Calculations on AlFeLa2O6 (Fm-3m) with TPSS (remark: not the ground state) yield a total spin moment of 3.34 μB/formula unit.
With DFT-r2SCAN, we obtain for TaIrSn (F-43m) a magnetic moment of 0.00 μB per formula unit.
With DFT-r2SCAN, we obtain for O3TeTl2 (P3) a net magnetic moment of 0.00 μB per formula unit.
Calculations on RbMg4Sb3 (P4/mmm) with r2SCAN+rVV10 yield a net magnetic moment per formula unit of 0.00 μB.